GGA-PBEsol gives LuZrCo$_4$ in F$\bar{4}$3m, cubic a cell volume V (Z = 4) of 320.9 Å³ and a volume per atom of 13.37 Å³.
MEAM (force field) gives V$_2$Ni$_{13}$ in P$\bar{1}$, triclinic a cell volume of 173.3 Å³ and a number of formula units Z of 1.
r²SCANh predicts that GdNi in Cmcm, orthorhombic has a unit-cell volume of 163.0 Å³ and a number of formula units Z of 4.
r²SCAN predicts that Ba2CuZn3Ge4 in P-4m2 has a volume of the unit cell of 211.8 Å³, a number of atoms in the cell of 10 and a volume per atom of 21.18 Å³.
r²SCAN gives K$_4$CrAgSb$_2$ in Pmma, orthorhombic a unit cell volume (Z = 2) of 554.1 Å³.
HSE predicts that Mg$_2$AuInSe$_4$ in Cm, monoclinic has a cell volume (Z = 2) of 433.5 Å³.
r²SCAN+SOC predicts that Rh$_2$CuSn in P4/mmm, tetragonal has a cell volume V (4 atoms) of 58.62 Å³.
r²SCAN gives Pd$_7$InBi$_2$ in I4/mmm, tetragonal a conventional cell volume of 375.6 Å³, a number of atoms in the cell of 20 and a volume per atom of 18.78 Å³.
MACE-MPA-0 (machine-learned potential) predicts that Fe$_2$VN$_3$ in P3m1, trigonal has a unit cell volume of 59.34 Å³ and a number of atoms in the cell of 6.
r²SCAN predicts that AgHgS in C2/m has a unit-cell volume of 290.0 Å³ and a number of formula units Z of 4.
GGA-PBE predicts that tetragonal LaOF in P4/nmm has a cell volume of 97.81 Å³ and a number of formula units Z of 2.
HSE gives HfScTi$_2$P$_2$ in P4mm, tetragonal a volume of the unit cell (Z = 1) of 96.80 Å³.
r²SCAN gives TaAu$_2$ in Immm, orthorhombic a cell volume (Z = 2) of 103.1 Å³.
GGA-PBEsol gives InP in P4/mmm a unit cell volume of 41.98 Å³, a number of formula units Z of 1 and a volume per atom of 20.99 Å³.
r²SCAN predicts that Sr$_5$Ru$_3$H$_{16}$ in R3m, rhombohedral has a unit cell volume (hexagonal axes) of 2592 Å³, a number of formula units Z of 9 and a volume per atom of 12.00 Å³.
rVV10 predicts that Si$_3$GeS$_4$Se$_4$ in Imm2, orthorhombic has a cell volume of 606.1 Å³ and a number of formula units Z of 2.
PBE+D3(BJ) predicts that Zn2PBr in R3m has a volume of the conventional unit cell (hexagonal axes) of 279.1 Å³, a number of atoms in the cell of 12 and a volume per atom of 23.26 Å³.
r²SCAN gives Hf4CO in I41md a cell volume of 378.0 Å³ and a number of atoms in the cell of 24.
r²SCAN+rVV10 predicts that GeSi$_{10}$C in P3m1, trigonal has a unit cell volume (12 atoms) of 223.7 Å³.
MACE-MPA-0 (machine-learned potential) predicts that SrCaFeBiO6 in F-43m (remark: not the ground state) has a unit cell volume of 546.9 Å³ and a number of formula units Z of 4.
Stillinger-Weber (force field) predicts that Cd$_3$ZnSe$_4$ in Pmc2$_1$, orthorhombic has a cell volume V (16 atoms) of 422.1 Å³ and a volume per atom of 26.38 Å³.
r²SCAN predicts that Ag$_3$ScGeO$_5$ in Cm, monoclinic has a conventional cell volume of 521.6 Å³ and a number of formula units Z of 4.
PET-MAD-S 1.6 (machine-learned potential) predicts that Li$_4$Br$_3$Cl in Pm$\bar{3}$m, cubic has a unit cell volume (8 atoms) of 156.3 Å³ and a volume per atom of 19.54 Å³.
r²SCAN gives Na$_2$SiSe$_3$ in C2, monoclinic a conventional cell volume (Z = 4) of 636.7 Å³.